r2SCAN+rVV10 run on Y5Ge2Sb2 in Cmce finished: ΔHf = -1.17 eV atom⁻¹
r²SCAN run on La6Ir3Se in P21/m finished: ΔHf = -1.01 eV atom⁻¹
r²SCAN run on Na3Li3MgCl8 in R-3m finished: ΔHf = -2.10 eV atom⁻¹
r2SCAN+rVV10 run on RbInSiTe4 in P21/m finished: ΔHf = -0.48 eV atom⁻¹